- In15IrLa16O48 (P-1): r²SCANh cell volume (Z = 1) 1110 Å³
- C3Si5 (R3m): GGA-PBEsol cell volume V (hexagonal axes) 292.4 Å³, number of formula units Z 3
- CGa2Hf2 (R-3m): LDA volume of the unit cell (hexagonal axes, Z = 3) 248.5 Å³
- Sr3Cu2Al2O5S2 (I4/mmm): r²SCAN unit cell volume (28 atoms) 381.9 Å³
- AsNb2P (Imm2): MACE-MPA-0 (machine-learned potential) unit cell volume 132.0 Å³, number of formula units Z 2
- PbPd3Se4 (Pmmm): GGA-PBE cell volume V 207.9 Å³, number of atoms in the cell 8
- CdGa2Li2Sn (R3m): GGA-PBE unit cell volume (hexagonal axes) 397.5 Å³, number of atoms in the cell 18
- FePt2Au (P4/mmm): r²SCAN volume of the conventional unit cell (Z = 1) 61.07 Å³
- ordered Cd0.5Zn0.5S (Amm2): AM05 cell volume (8 atoms) 155.3 Å³, volume per atom 19.41 Å³
- In2Al2PAs3 (P3m1): GGA-PBEsol unit cell volume 197.7 Å³, number of atoms in the cell 8
- EuRu4Sb12 (Im-3): HSE06+D3 volume of the conventional unit cell (34 atoms) 765.0 Å³
- FeO6Si2Sr (Cmcm): r²SCAN+U cell volume 582.4 Å³, number of atoms in the cell 40
- Re3S3Se2Te (Cm): r²SCAN+D3(BJ) unit cell volume (18 atoms) 358.5 Å³
- CN4Nb4W (P-6m2): HSE06 cell volume 106.4 Å³, number of formula units Z 1
- 4H-Au: r²SCAN volume of the unit cell (4 atoms) 70.27 Å³
- L12 Rh3Sc: r²SCAN conventional cell volume (4 atoms) 59.12 Å³
- SrAsF (Cmcm): HSE06 cell volume 250.4 Å³, number of formula units Z 4
- zincblende GeSi (F-43m): MS2 unit-cell volume 171.4 Å³, number of formula units Z 4
- LaBiPdS5 (P21): r²SCAN+rVV10 cell volume (Z = 2) 347.5 Å³
- Ti2TaC2 (C2/c): OFR2 unit cell volume 247.2 Å³, number of formula units Z 4
- F3V (Pm-3m): OFR2 volume of the conventional unit cell 56.44 Å³, number of formula units Z 1, volume per atom 14.11 Å³
- ordered In0.5Ga0.25Al0.25N (Pm): GFN1-xTB (tight binding) conventional cell volume (8 atoms) 117.6 Å³
- cubic MgO6Sr2W: r²SCAN conventional cell volume (40 atoms) 495.2 Å³, volume per atom 12.38 Å³
- AgBaFSe (P4/nmm): GGA-PBEsol volume of the conventional unit cell 171.8 Å³, number of atoms in the cell 8